Computed values

## Pb5Se4Te [R3m], on the lattice of Hg5Se4Te
DFT (r2SCAN) results
nearest-neighbor distance averaged over all atoms: 2.784 angstrom
average nearest-neighbor distance at the 4-coordinate Pb site: 2.832 angstrom